Calculated properties

According to HSE06, CdZn4S5 (space group Imm2, #44) has a unit-cell volume (20 atoms) of 419.2 Å³. At the r2SCAN level, SrIr6Ge3Si (space group P-6m2) shows a unit cell volume (11 atoms) of 172.2 Å³. According to HSE06, Ba2Y2O5 (space group P4/mmm, #123) has a unit cell volume of 160.9 Å³ and a number of atoms in the cell of 9. According to AM05, CdLa2SiO6 (space group R-3) has a conventional cell volume (hexagonal axes) of 370.0 Å³, a number of atoms in the cell of 30 and a volume per atom of 12.33 Å³. According to r²SCAN+rVV10, HgBe3I6 (space group R-3, #148) has a volume of the conventional unit cell (hexagonal axes, 60 atoms) of 1946 Å³. According to r2SCAN, Ba4TaN4 (space group P-1, #2) has a conventional cell volume of 416.5 Å³, a number of formula units Z of 2 and a volume per atom of 23.14 Å³. According to r²SCANh, In8Ga24BiP31 (space group R3m, #160) has a volume of the unit cell (hexagonal axes) of 4172 Å³ and a number of atoms in the cell of 192. According to PET-OMat-S (machine-learned potential), FeCoMnNi (space group Pmmm) has a unit cell volume (4 atoms) of 43.24 Å³. According to r2SCAN, Ag2(NO3)Cl (space group Pnma, #62) has a unit cell volume (Z = 4) of 417.2 Å³ and a volume per atom of 14.90 Å³. At the PBEsol level, IrGa2 (space group Immm, #71) shows a conventional cell volume of 100.8 Å³ and a number of atoms in the cell of 6. According to r2SCAN, Ti4CN3 (space group C2/m, #12) has a unit cell volume of 154.1 Å³, a number of formula units Z of 2 and a volume per atom of 9.630 Å³. According to PET-OMAD-S (machine-learned potential), Ta2WAl (space group P4/mmm) has a cell volume of 66.04 Å³ and a number of atoms in the cell of 4. At the PBEsol level, Sn6Ge2TeSe7 (space group I4/mmm, #139) shows a cell volume V of 824.1 Å³ and a number of atoms in the cell of 32. According to PBE, ZrNbFe4 (space group F-43m, #216) has a volume of the conventional unit cell of 330.4 Å³ and a number of atoms in the cell of 24. At the CHGNet 0.3.0 (machine-learned potential) level, Ta5NbC4 (space group P4/m, #83) shows a cell volume V of 124.4 Å³ and a number of formula units Z of 1. At the r2SCAN level, ZrSi2C3 (space group Imm2, #44) shows a volume of the unit cell of 145.6 Å³, a number of formula units Z of 2 and a volume per atom of 12.13 Å³. At the PBEsol level, Y2Co2CIn2 (space group C2/m, #12) shows a conventional cell volume (14 atoms) of 252.7 Å³. According to SOGGA11, U2NiAgSn2 (space group P-6m2, #187) (remark: doubtful) has a unit-cell volume (Z = 1) of 124.5 Å³. At the MACE-MPA-0 (machine-learned potential) level, AlNbO4 (space group Cmmm, #65) shows a volume of the unit cell of 128.3 Å³ and a number of formula units Z of 2. According to vdW-DF-cx, Bi2In2Te5 (space group P-3m1, #164) has a volume of the conventional unit cell (9 atoms) of 287.0 Å³. At the r2SCAN level, Mg2Rh5PtB2 (space group P4/mbm, #127) shows a cell volume of 264.0 Å³ and a number of atoms in the cell of 20. According to r²SCAN+rVV10, CsAcSe2 (space group R-3m, #166) has a cell volume (hexagonal axes, Z = 3) of 458.3 Å³ and a volume per atom of 38.19 Å³. According to BEEF-vdW, rhombohedral CrBr3 has a volume of the conventional unit cell (hexagonal axes, Z = 6) of 717.8 Å³. According to vdW-DF-C09, RbNbCl6 (space group C2/m) has a unit cell volume of 436.9 Å³, a number of formula units Z of 2 and a volume per atom of 27.30 Å³. According to PBEsol, Cd4SSe3 (space group Cm, #8) has a volume of the conventional unit cell of 434.0 Å³ and a number of formula units Z of 2. At the r²SCAN+rVV10 level, LiCu2RhCl6 (space group C2) shows a cell volume V of 383.8 Å³ and a number of formula units Z of 2. At the r2SCAN level, FrBr2 (space group C2/m, #12) shows a unit cell volume of 567.7 Å³, a number of atoms in the cell of 12 and a volume per atom of 47.31 Å³. According to HSE06, HfTiCo2Ge4 (space group P4mm, #99) has a cell volume V of 118.9 Å³ and a number of formula units Z of 1. At the PET-MAD-S 1.6 (machine-learned potential) level, MgSiAs2O8 (space group Amm2, #38) shows a unit cell volume of 267.4 Å³ and a number of formula units Z of 2. According to HSE06, Ti2PdNi3Al2 (space group P-4m2) has a cell volume V of 105.0 Å³ and a number of formula units Z of 1. At the PBE level, Ag2Nb(S2)(P2S6) (space group Pnma, #62) shows a unit cell volume of 2319 Å³, a number of formula units Z of 8 and a volume per atom of 22.30 Å³. At the MACE-MPA-0 (machine-learned potential) level, NiMn2Zn (space group P4/mmm, #123) shows a unit cell volume of 52.45 Å³ and a number of formula units Z of 1.